- glassy B47C53 (at.%, mass density 2.710 g cm⁻³): r2SCAN+rVV10 (remark: a learned potential made the glass; this method failed its lab check; its conductivities tend to be low) Allen-Feldman thermal conductivity at 600 K 2.78 W/(m K)
- glassy (HfO2)0.907(Lu2O3)0.093: r2SCAN+rVV10 (remark: a learned potential made the glass; this method failed its lab check; its conductivities tend to be low) Allen-Feldman thermal conductivity at 100 K 0.401 W/(m K), Allen-Feldman thermal conductivity at 150 K 0.549 W/(m K), Allen-Feldman thermal conductivity at 200 K 0.663 W/(m K), Allen-Feldman thermal conductivity at 250 K 0.747 W/(m K), Allen-Feldman thermal conductivity at 400 K 0.882 W/(m K), Allen-Feldman thermal conductivity at 500 K 0.924 W/(m K)
- glassy (SnO2)0.663(Al2O3)0.124(WO3)0.213: r2SCAN+rVV10 (remark: a learned potential made the glass; this method failed its lab check; its conductivities tend to be low) Allen-Feldman thermal conductivity at 100 K 0.377 W/(m K), Allen-Feldman thermal conductivity at 150 K 0.506 W/(m K), Allen-Feldman thermal conductivity at 200 K 0.597 W/(m K), Allen-Feldman thermal conductivity at 250 K 0.663 W/(m K), Allen-Feldman thermal conductivity at 400 K 0.773 W/(m K), Allen-Feldman thermal conductivity at 500 K 0.809 W/(m K)
- amorphous Zn68W20Ge12 oxide: r2SCAN+rVV10 (remark: a learned potential made the glass; this method failed its lab check; its conductivities tend to be low) Allen-Feldman thermal conductivity at 600 K 0.699 W/(m K)
- glassy (SiO2)0.675(B2O3)0.151(GeO2)0.12(Li2O)0.054: r2SCAN+rVV10 (remark: a learned potential made the glass; this method failed its lab check; its conductivities tend to be low) Allen-Feldman thermal conductivity at 600 K 0.915 W/(m K)
- amorphous As12Te50Se38: r2SCAN+rVV10 (remark: a learned potential made the glass; this method failed its lab check; its conductivities tend to be low) Allen-Feldman thermal conductivity at 100 K 0.129 W/(m K), Allen-Feldman thermal conductivity at 150 K 0.133 W/(m K), Allen-Feldman thermal conductivity at 200 K 0.135 W/(m K), Allen-Feldman thermal conductivity at 250 K 0.136 W/(m K), Allen-Feldman thermal conductivity at 400 K 0.137 W/(m K), Allen-Feldman thermal conductivity at 500 K 0.137 W/(m K)
- glassy Si46H27C14N13 (mass density 2.032 g cm⁻³): r2SCAN+rVV10 (remark: a learned potential made the glass; this method failed its lab check; its conductivities tend to be low) Allen-Feldman thermal conductivity at 600 K 0.671 W/(m K)